Calculated properties

Task: estimate the r²SCAN result for the (010) facet of vanadium tungsten oxide VWO4 (Cmmm) (O termination above VWO2).
Answer: E_surf 0.92 J/m^2

Q: What does r²SCAN+D4 give for a (100)-oriented GeSe surface (Cmc2_1)?
A: The E_surf is 0.19 J/m^2.